First-principles data

Task: estimate the DFT-HSE06 result for Ag2HgGeS2Se2 (space group #5).
Answer: calculated E_g 0.96 eV

Task: estimate the r2SCAN+U result for Li4NpO5 (space group I4/m).
Answer: calculated min. direct gap 2.89 eV and calculated E_g^SOC 2.23 eV